Fe3C2 (#139) by DFT (PBEsol) (remark: another spin order may be lower) -> magnetic moment 3.88 μB per formula unit
Ca2AcRuO6 (#7) by r2SCAN meta-GGA -> total spin moment 0.00 μB/formula unit
C14 TaMn2 by PBE+D3 (remark: in its own antiferromagnetic order) -> total magnetic moment 0.00 μB/formula unit
Na2LiNiH6 (#225) by DFT (PBE) -> net magnetisation 0.00 μB per formula unit
La5Re3NiO16 (#2) by PBE+U -> total magnetic moment 0.00 μB/formula unit
VSiSe3 (#148) by r²SCAN+rVV10 -> magnetic moment per formula unit 0.00 μB
Cs2KVF6 (#166) by r2SCAN meta-GGA -> magnetic moment 2.0 μB per formula unit
VPt2Sb3 (#187) by r²SCAN+rVV10 -> magnetic moment 0.00 μB per formula unit
BaPt2O6 (#162) by r2SCAN meta-GGA -> magnetic moment per formula unit 0.00 μB
fluorite plutonium dioxide by r²SCAN+U -> net magnetic moment 0.00 μB/formula unit
Zn2SnSiP4 (#82) by r²SCAN+rVV10 -> total magnetic moment per formula unit 0.00 μB
Hg2Cd2ZnTe5 (#5) by r²SCAN+rVV10 -> net moment per formula unit 0.00 μB
Sb(NH2)Se (#71) by r²SCAN+rVV10 -> net magnetisation 0.00 μB per formula unit
Cd2Co3O8 (P-1) by r²SCAN+U (remark: the magnetic order is undecided) -> net moment per formula unit 1.00 μB
Sr2Cu2CoAlO7 (#46) by r²SCAN+U -> total magnetic moment per formula unit 0.00 μB
LaGa2Al2 (#139) by r2SCAN meta-GGA -> net magnetisation per formula unit 0.00 μB
Nd2Cu2Hg (#127) by r2SCAN meta-GGA (remark: 4f moments left out) -> net magnetisation per formula unit 0.00 μB
Bi2ZnTiO6 (I4mm) by r²SCAN+rVV10 -> total magnetic moment per formula unit 0.00 μB
Co3Ni5 (Cmmm) by WC -> total magnetic moment 8.22 μB/formula unit
Sc2TiGaO (P4/mmm) by r2SCAN meta-GGA (remark: another spin order may be lower) -> magnetic moment per formula unit 1.10 μB
Fe4CoSn (P4/mmm) by r2SCAN meta-GGA -> magnetic moment per formula unit 0.00 μB
MnFeCoNi5 (#47) by r2SCAN meta-GGA -> net magnetisation 11.24 μB per formula unit
BaAg2VS4 (#23) by DFT (PBEsol) -> magnetic moment 1.00 μB/formula unit
scheelite-type YAsO4 (I41/a) by r2SCAN meta-GGA -> magnetic moment 0.00 μB per formula unit
CrCo2In (#225) by BEEF-vdW (remark: other calculations of this phase find no net moment) -> net moment 3.21 μB/formula unit
PtFe2CoNi (#99) by HSE06 hybrid DFT (remark: another spin order may be lower) -> total spin moment 9.38 μB per formula unit
Pr3HfAs2F7 (R3m) by r2SCAN meta-GGA (remark: 4f moments left out) -> total spin moment 0.00 μB/formula unit
antiperovskite Mg3AsN (Pm-3m) by HSEsol -> total magnetic moment per formula unit 0.00 μB
RbOH·2H2O (#99) by r²SCAN+D3 -> magnetic moment 0.00 μB/formula unit
KSrHfNbO6 (#216) by r2SCAN meta-GGA -> total magnetic moment 0.00 μB/formula unit
YFe2Si2B (P4/mmm) by r2SCAN meta-GGA -> total magnetic moment 3.33 μB per formula unit
InSeS (#14) by r²SCAN+rVV10 -> net moment 0.00 μB/formula unit